Calculated properties

Crystal	Symmetry	Case	Method	Net magnetic moment [μB/atom]
TiCo7	Fm-3m, cubic	ε_biax = -0.75% in the (001) plane	LDA	0.97